{"formula": "rock-salt NaI", "case": "temperature: 300", "xc": "r2SCAN+rVV10", "largest principal value of the r2SCAN BTE lattice thermal conductivity tensor at 300 K [W/(m K)]": 2.15, "lattice thermal conductivity along the least conductive direction at 300 K (BTE, r2SCAN) [W/(m K)]": 2.15, "lattice thermal conductivity anisotropy ratio κ_max/κ_min at 300 K (BTE, r2SCAN)": 1.00, "isotopically pure average lattice thermal conductivity at 300 K (r2SCAN, BTE) [W/(m K)]": 2.15, "r2SCAN BTE mode-averaged phonon linewidth normalized by frequency at 300 K [%]": 7.6, "relative coherence contribution to the lattice thermal conductivity at 300 K (BTE, r2SCAN) [%]": 3}
{"formula": "Na2SeO4", "sg": "Fddd", "case": "temperature: 300", "xc": "r2SCAN", "largest principal value of the r2SCAN BTE lattice thermal conductivity tensor at 300 K [W/(m K)]": 2.04, "lattice thermal conductivity along the least conductive direction at 300 K (BTE, r2SCAN) [W/(m K)]": 1.55, "lattice thermal conductivity anisotropy ratio κ_max/κ_min at 300 K (BTE, r2SCAN)": 1.32, "isotopically pure average lattice thermal conductivity at 300 K (r2SCAN, BTE) [W/(m K)]": 1.74, "mean relative phonon linewidth at 300 K (r2SCAN) [%]": 5.7, "off-diagonal share of κ_lat at 300 K with the r2SCAN meta-GGA [%]": 22}
{"formula": "half-Heusler CdLiAs", "sg": "F-43m", "case": "temperature: 300, grain: 50", "xc": "r2SCAN", "largest principal value of the r2SCAN BTE lattice thermal conductivity tensor at 300 K [W/(m K)]": 7.51, "isotopically pure average lattice thermal conductivity at 300 K (r2SCAN, BTE) [W/(m K)]": 7.70, "4-phonon to total scattering rate ratio for heat-carrying modes (phonon BTE, r2SCAN, 300 K) [%]": 22, "mean free path above which phonons carry half of the heat at 300 K (Boltzmann transport, r²SCAN) [nm]": 262.8, "phononic thermal conductivity κph parallel to the crystallographic a axis at 300 K from the BTE at the r2SCAN level [W/(m K)]": 7.51, "b-axis κl at T = 300 K obtained by solving the BTE with the r²SCAN functional [W/(m K)]": 7.51}
{"formula": "Li4TiO4", "sg": "Cmcm", "case": "temperature: 300", "xc": "r2SCAN", "largest principal value of the r2SCAN BTE lattice thermal conductivity tensor at 300 K [W/(m K)]": 12.22, "isotopically pure average lattice thermal conductivity at 300 K (r2SCAN, BTE) [W/(m K)]": 10.25, "4-phonon to total scattering rate ratio for heat-carrying modes (phonon BTE, r2SCAN, 300 K) [%]": 8, "mean free path above which phonons carry half of the heat at 300 K (Boltzmann transport, r²SCAN) [nm]": 29.0}